Computed values

| Crystal | Space group | System | Theory | Remark | Result |
|---|---|---|---|---|---|
| BaAu<sub>4</sub>SnSb<sub>2</sub> | P4/mmm, no. 123 | - | r2SCAN+rVV10 | - | plasma frequency 4.43 eV; rms Fermi velocity 7.49 ×10⁵ m/s; resistivity times mean free path 19.7 ×10⁻¹⁶ Ω m²; lowest plasma frequency 3.54 eV; highest plasma frequency 4.81 eV; resistivity times mean free path along best axis 17.2 ×10⁻¹⁶ Ω m² |
| In<sub>3</sub>BAsSb<sub>3</sub> | R3m, no. 160 | - | DFT-LDA | - | density of states within about 0.2 eV of the Fermi level 0.098 states/eV per atom |
| Ag<sub>2</sub>Zn<sub>2</sub>F<sub>7</sub> | Fd-3m, no. 227 | - | r2SCAN meta-GGA | - | colour CIELAB (L*) 30; colour CIELAB (a*) -19; colour CIELAB (b*) 10; colour CIELAB (C*) 21 |
| MgZr<sub>3</sub>N<sub>4</sub> | I4/mmm, no. 139 | - | r2SCAN meta-GGA | - | resistivity times mean free path along worst axis 21.5 ×10⁻¹⁶ Ω m² |
| FePt<sub>2</sub> | I4/mmm, no. 139 | - | r2SCAN meta-GGA | - | permittivity at 633 nm (ε1) -15; permittivity at 633 nm (ε2) 29 |
| Ca<sub>6</sub>Pt<sub>2</sub>Au | Immm, no. 71 | - | r2SCAN meta-GGA | - | mean Bader charge (Ca) 1.27 e; mean Bader charge (Pt) -2.63 e; mean Bader charge (Au) -2.37 e |
| SrAg<sub>2</sub>GeS<sub>4</sub> | Pmn2<sub>1</sub>, no. 31 | - | HSE06 hybrid DFT | - | longest distance from S to its first shell of neighbours 2.548 Å |
| Pt<sub>2</sub>VSe<sub>3</sub> | P2<sub>1</sub>/m, no. 11 | - | r2SCAN+rVV10 | - | states at the Fermi level 0.48 per eV per atom |
| CsK<sub>2</sub>AcI<sub>6</sub> | R3, no. 146 | - | r2SCAN+rVV10 | - | field gradient Vzz (Cs) 3.72 ×10²¹ V/m²; field gradient's asymmetry (Cs) 0.00; quadrupole coupling size (Cs) 0.309 MHz; highest NQR line (Cs) 0.066 MHz; field gradient Vzz (Ac) -3.64 ×10²¹ V/m²; field gradient's asymmetry (Ac) 0.00 |
| Ba<sub>3</sub>Sb<sub>2</sub>O | Pbam, no. 55 | carbon-for-oxygen substitution (C<sub>O</sub>) | r2SCAN+rVV10 with HSE06 band edges | further charges may be stable | unpaired electrons (charge -1) 1 |
| CaBi<sub>2</sub>O<sub>6</sub> | P-31m, no. 162 | +1% biaxial strain parallel to (10-10), zero out-of-plane strain | HSE06 hybrid DFT | - | mean distance to the nearest neighbour 2.140 Å; shortest distance from Bi to its first shell of neighbours 2.100 Å; longest distance from Bi to its first shell of neighbours 2.108 Å |
| MgZr<sub>2</sub>Ti | P4/mmm, no. 123 | - | r2SCAN meta-GGA | - | mean Bader basin volume (Mg) 11.4 Å³; mean Bader basin volume (Zr) 29.5 Å³; mean Bader basin volume (Ti) 16.2 Å³ |
| Fe2TiO5 | C2/c | (11-2) surface, ending in O over O, from the bulk band edges | HSE06 hybrid DFT | - | surface ionization energy 8.08 eV |
| YInSe<sub>3</sub> | Pnma, no. 62 | - | WC | - | computed band gap 0.92 eV |
| K<sub>2</sub>PuCl<sub>4</sub>F<sub>2</sub> | P-1, no. 2 | - | r2SCAN+U | - | other spins edge below the valence band top 0.40 eV; other spins edge above the conduction band bottom 0.99 eV |
| La2NiIrZn4 | Amm2 | - | r2SCAN meta-GGA | - | mean Bader basin volume (La) 22.1 Å³; mean Bader basin volume (Ni) 16.2 Å³; mean Bader basin volume (Ir) 23.6 Å³; mean Bader basin volume (Zn) 17.3 Å³ |
| NaCsSeO<sub>4</sub> | I-4, no. 82 | - | SevenNet-0 (machine-learned potential) | without LO-TO splitting | highest zone-center phonon 816 cm-1 |
| P4/nmm ThOTe(001) on P3121 BaZnO2(01-12) | - | - | r2SCAN+rVV10 | - | work of separation 1.06 J/m²; shortest distance across 2.20 Å; interface dipole 2.16 eV |
| Ba<sub>2</sub>BiCoO<sub>6</sub> | I4/mmm, no. 139 | - | r2SCAN+U | - | computed least direct gap 0.79 eV; computed band gap with spin-orbit coupling 0.50 eV |
| ZnGa<sub>8</sub>Al<sub>2</sub> | C2/m, no. 12 | - | r2SCAN meta-GGA | - | field gradient Vzz (Zn) 1.33 ×10²¹ V/m²; field gradient's asymmetry (Zn) 0.99; quadrupole coupling size (Zn) 3.91 MHz; highest NQR line (Zn) 1.04 MHz; field gradient Vzz (Al) -0.48 ×10²¹ V/m²; field gradient's asymmetry (Al) 0.67 |
| Zr<sub>4</sub>GaSb | P4/mcc, no. 124 | - | r2SCAN meta-GGA | - | electrons per atom (filled shells, Zr 4d) 3.1; band centre from the Fermi level (filled shells, Zr 4d) -1.33 eV; electrons per atom (filled shells, Ga 4s) 1.1; band centre from the Fermi level (filled shells, Ga 4s) -6.44 eV; electrons per atom (filled shells, Ga 4p) 2.5; band centre from the Fermi level (filled shells, Ga 4p) -2.07 eV |
| alpha-gallium mononitride | - | arsenic–manganese defect pair (As<sub>N</sub>–Mn<sub>Ga</sub>) | r2SCAN meta-GGA | - | transition level above valence band (+2/+1) 0.38 eV; transition level above valence band (+1/0) 1.00 eV; transition level above valence band (0/-1) 2.22 eV |
| monoclinic yttrium sesquioxide | C2/m, no. 12 | under 5 GPa pressure | GLLB-SC | - | electron effective mass 1.16 m_e |
| Ti<sub>2</sub>Rh | I4/mmm, no. 139 | - | HISS | - | lowest optical phonon at the zone centre (negative if imaginary) 182.6 cm⁻¹ |
| Mg<sub>2</sub>MnF<sub>6</sub> | P-31m, no. 162 | - | r2SCAN+U | - | shear modulus 43.6 GPa; Young's modulus 113 GPa; Poisson ratio 0.30; density 3.49 g/cm³; hydrostatic bulk modulus 93.0 GPa; universal anisotropy index 0.40 |
| Sr4Cr3O10 | I4/mmm | +1.6% biaxial strain in the (001) plane | DFT (PBEsol) | not the ground state | density of states within about 0.4 eV of the Fermi level 0.478 states/eV per atom; spin polarisation near the Fermi level 88.52 %; largest spin moment on one atom 1.873 μB; energy relative to the unstrained cell 3.520 meV/atom; mean in-plane stress, positive in tension 2.542 GPa |
| CuInIBr<sub>3</sub> | P1, no. 1 | - | r2SCAN+rVV10 shifted to the HSE06 gap | - | computed onset above band gap 0.07 eV; onset of direct absorption at 10 per μm 3.23 eV; direct absorption at 589 nm 0.00 per μm; efficiency of an ideal solar cell 0.5 μm thick by direct absorption 10.1 % |
| BiZr<sub>4</sub>N<sub>2</sub>S | P-6m2, no. 187 | - | r2SCAN meta-GGA | - | mean Bader charge (Bi) -1.04 e; mean Bader charge (Zr) 1.61 e; mean Bader charge (N) -1.98 e; mean Bader charge (S) -1.44 e |
| Tl2Ni(SeO4)2·6H2O | P21/c | - | r2SCAN+U | - | energy above hull 0.0 meV/atom; density 4.07 g/cm³; formation energy with spin-orbit coupling -1.058 eV/atom |
| Y4BiSb2Se | P2/m | - | r2SCAN+rVV10 | - | interband ε2 (3 eV) 10; interband ε2 (5 eV) 10 |
| Ba2CaTe3 | P-3m1 | - | r2SCAN+rVV10 | - | formation energy -2.03 eV/atom |
| W2MoSe4S2 | P3m1 | - | r2SCAN+rVV10 | - | electron effective mass 0.43 m_e |